Computed values

| compound | symmetry | system | functional | result | experimental value |
|---|---|---|---|---|---|
| CaPd2Sb | R-3m | - | DFT (r2SCAN) | ΔE_hull 63 meV/atom; atomization energy per atom 3.98 eV per atom; DOS at the Fermi level 0.44 per eV per atom; band-structure Sommerfeld coefficient γ_band 4.16 mJ/(mol K²); volumetric mass density 7.18 g/cc; DFT+SOC formation energy -0.766 eV per atom | - |
| Pd3PtCu6 | P21/m | - | DFT (r2SCAN) | ΔE_hull 15 meV/atom; atomization energy per atom 4.26 eV per atom; DOS at the Fermi level 0.24 per eV per atom; band-structure Sommerfeld coefficient γ_band 5.6 mJ/(mol K²); volumetric mass density 11.49 g/cc; DFT+SOC formation energy -0.118 eV per atom | - |
| TiAl2 | Cmcm | - | PBEsol+DMFT | coefficient of the T-linear term in the electronic heat capacity 6.393 mJ/(mol K²) | - |
| CaPt6Ga12 | R-3m | - | DFT (r2SCAN) | ΔE_hull 71 meV/atom; atomization energy per atom 4.31 eV per atom; DOS at the Fermi level 0.17 per eV per atom; band-structure Sommerfeld coefficient γ_band 7.4 mJ/(mol K²); volumetric mass density 10.49 g/cc; DFT+SOC formation energy -0.597 eV per atom | - |
| Co4Ni3Ga | I4/mmm | (001) biaxial strain, ε = -0.5% | PBEsol+DMFT | coefficient of the T-linear term in the electronic heat capacity 115.28 mJ/(mol K²) | - |
| SrTiPt | P4/nmm | - | DFT (r2SCAN) | ΔE_hull 41 meV/atom; atomization energy per atom 4.77 eV per atom; DOS at the Fermi level 0.85 per eV per atom; band-structure Sommerfeld coefficient γ_band 6.03 mJ/(mol K²); volumetric mass density 7.34 g/cc; DFT+SOC formation energy -0.723 eV per atom | - |
| ScMgIn | P6_3/mmc | - | DFT (r2SCAN) | ΔE_hull 4 meV/atom; atomization energy per atom 3.10 eV per atom; DOS at the Fermi level 0.67 per eV per atom; band-structure Sommerfeld coefficient γ_band 4.71 mJ/(mol K²); volumetric mass density 4.58 g/cc | - |
| La3Au3Ga | C2/m | - | DFT (r2SCAN) | ΔE_hull 62 meV/atom; atomization energy per atom 4.40 eV per atom; DOS at the Fermi level 0.88 per eV per atom; band-structure Sommerfeld coefficient γ_band 14.56 mJ/(mol K²); volumetric mass density 9.81 g/cc; DFT+SOC formation energy -0.869 eV per atom | - |
| TaNiP | Pnma | (100) face, 9.1 Å slab | PBEsol+DMFT | coefficient of the T-linear term in the electronic heat capacity 4.398 mJ/(mol K²) | - |
| Pd2AuAl3 | P4/mmm | - | DFT (r2SCAN) | ΔE_hull 59 meV/atom; atomization energy per atom 4.43 eV per atom; DOS at the Fermi level 0.24 per eV per atom; band-structure Sommerfeld coefficient γ_band 3.42 mJ/(mol K²); volumetric mass density 9.19 g/cc; DFT+SOC formation energy -0.706 eV per atom | - |
| MgGeP2 | P-4m2 | - | DFT (r2SCAN) | S_vib at 50 K 7.6 J/(mol K); S_vib at 100 K 27.2 J/(mol K); S_vib at 200 K 68.0 J/(mol K); S_vib at 298 K 100.4 J/(mol K); S_vib at 600 K 165.2 J/(mol K); S_vib at 1000 K 214.8 J/(mol K) | - |
| Co2B | I4/mcm | +1% uniaxial strain along [110] | PBEsol+DMFT | coefficient of the T-linear term in the electronic heat capacity 32.19 mJ/(mol K²) | unstrained Co2B (I4/mcm): Sommerfeld coefficient = 13.401 mJ/(mol K²) |
| PdAuGa2 | P2_1/m | - | DFT (r2SCAN) | ΔE_hull 102 meV/atom; atomization energy per atom 3.64 eV per atom; DOS at the Fermi level 0.28 per eV per atom; band-structure Sommerfeld coefficient γ_band 2.64 mJ/(mol K²); volumetric mass density 11.51 g/cc; DFT+SOC formation energy -0.341 eV per atom | - |
| Ta3NbCN3 | Pm | - | PBEsol+DMFT | coefficient of the T-linear term in the electronic heat capacity 8.304 mJ/(mol K²) | - |
| TiTa2Mo | P4/mmm | - | DFT (r2SCAN) | ΔE_hull 63 meV/atom; atomization energy per atom 6.61 eV per atom; DOS at the Fermi level 1.12 per eV per atom; band-structure Sommerfeld coefficient γ_band 10.60 mJ/(mol K²); volumetric mass density 12.25 g/cc; DFT+SOC formation energy -0.065 eV per atom | - |
| BiCu2Se3 | C2/m | - | r²SCAN+rVV10 | ΔE_hull 100 meV/atom; atomization energy per atom 3.34 eV per atom; DOS at the Fermi level 0.68 per eV per atom; band-structure Sommerfeld coefficient γ_band 9.60 mJ/(mol K²); volumetric mass density 6.85 g/cc; DFT+SOC formation energy -0.152 eV per atom | - |